Calculated properties

r2SCAN+rVV10 gives Sr3Au2Bi2 in C2/m a volume of the conventional unit cell of 435.0 Å³, a number of formula units Z of 2 and a volume per atom of 31.07 Å³.
DFT-PBEsol predicts that SrGe4Se5 in Immm has a unit cell volume (20 atoms) of 467.4 Å³.
PET-OMat-S (machine-learned potential) gives Mo3Ag in Pm-3m a unit-cell volume of 63.61 Å³ and a number of formula units Z of 1.
DFT-PBE predicts that beta-quartz SiO2 has a unit cell volume (9 atoms) of 128.0 Å³.
DFT-r2SCAN gives Sc8Co2Bi in C2/m a volume of the conventional unit cell (22 atoms) of 481.6 Å³.
DFT-HSE06 gives MgNiP in P4/nmm a unit cell volume (Z = 2) of 83.79 Å³.
DFT-PBE predicts that Ga4SbAs2P in P-42m has a volume of the conventional unit cell of 196.2 Å³ and a number of formula units Z of 1.
rev-vdW-DF2 gives Na2CaSbH in P4/mmm a volume of the conventional unit cell of 107.4 Å³, a number of atoms in the cell of 5 and a volume per atom of 21.48 Å³.
r2SCAN+rVV10 gives ZnNiSb2S5 in P2_1/c a volume of the conventional unit cell (Z = 4) of 779.0 Å³.
PET-OMat-S+D3(BJ) (machine-learned potential) predicts that Bi3SbSeTe5 in Pm has a unit cell volume of 324.1 Å³ and a number of formula units Z of 1.
rev-vdW-DF2 predicts that AgCu2In in F-43m has a unit cell volume (16 atoms) of 256.9 Å³.
bond-order (force field) gives Cd2TeSe in P-4m2 a unit cell volume of 122.5 Å³ and a number of formula units Z of 1.
r2SCAN+rVV10 gives Ba2Nd3Te6 in C2/m a unit cell volume of 863.7 Å³ and a number of atoms in the cell of 22.
DFT-HSE06 predicts that FeSb2 in I4/mcm (remark: doubtful) has a cell volume V of 253.8 Å³ and a number of atoms in the cell of 12.
DFT-r2SCAN gives Pd(BF4)F in Cmcm a unit cell volume (28 atoms) of 455.8 Å³.
r2SCAN+rVV10 predicts that Rh3Pt4Cu2 in C2/m has a unit cell volume of 249.7 Å³ and a number of atoms in the cell of 18.
DFT-r2SCAN predicts that Y10HfN12 in I4mm has a conventional cell volume of 650.0 Å³, a number of atoms in the cell of 46 and a volume per atom of 14.13 Å³.
DFT-r2SCAN predicts that Ti4CoAg3 in P4/mmm has a unit-cell volume of 129.6 Å³ and a number of formula units Z of 1.
DFT-PBEsol gives GeC in Cmmm a cell volume of 130.1 Å³ and a number of atoms in the cell of 8.
r2SCAN+rVV10 gives La3N in P63/mcm a unit cell volume of 239.1 Å³ and a number of atoms in the cell of 8.
DFT-r2SCAN gives In2MnHgF6 in Fm-3m a unit-cell volume of 751.9 Å³ and a number of formula units Z of 4.
DFT-PBEsol predicts that ordered Zr0.5Ti0.5CoP in P-4m2 has a unit cell volume (6 atoms) of 84.17 Å³ and a volume per atom of 14.03 Å³.
PET-OMat-S (machine-learned potential) predicts that Ru2CoCuAl4 in P4mm has a unit cell volume of 104.6 Å³ and a number of formula units Z of 1.
r2SCAN-L gives Ga4AlN4As in I-4m2 a unit cell volume of 261.9 Å³, a number of atoms in the cell of 20 and a volume per atom of 13.10 Å³.
DFT-r2SCAN predicts that LaCo2Al9 in P6/mmm has a cell volume V (12 atoms) of 221.8 Å³.
rVV10 predicts that Pb3Cl3I2Br in R3 has a volume of the unit cell (hexagonal axes) of 957.0 Å³, a number of formula units Z of 3 and a volume per atom of 35.44 Å³.
DFT-HSE06 predicts that EuMg2Au in Cmcm has a cell volume (Z = 4) of 411.3 Å³ and a volume per atom of 25.71 Å³.
DFT-r2SCAN gives TiVSi4 in F222 a unit cell volume (Z = 4) of 316.8 Å³.
optB88-vdW predicts that ZrTe2 in P-3m1 has a unit-cell volume (3 atoms) of 95.15 Å³.
r2SCAN+rVV10 gives HgScI3 in C2/m a unit-cell volume of 821.2 Å³ and a number of atoms in the cell of 20.
DFT-r2SCAN predicts that TiFeRuSi in P4/nmm has a unit cell volume (8 atoms) of 98.32 Å³.
rev-vdW-DF2 gives ordered W0.5Mo0.5SSe in Pmc2_1 a volume of the conventional unit cell (12 atoms) of 233.1 Å³.